Calculated properties

calcium bismuthide (R-3, No. 148) | r²SCAN+D4 (remark: doubtful: it includes the strain energy of another functional's geometry) | heat of formation -1.05 eV/atom; vs expt.: Ca3Bi2 (phase not stated): formation enthalpy -126 kcal/mol, or -1.09 eV/atom (298 K)
Ti4GaAlN2 (P-6m2, No. 187) | OFR2 | heat of formation -1.33 eV/atom
TaWMoRh (P4mm) | optB88-vdW | heat of formation -0.10 eV/atom
TaMnIrNi (Pmmm, No. 47) | MACE-MPA-0 (machine-learned potential) | heat of formation -0.40 eV/atom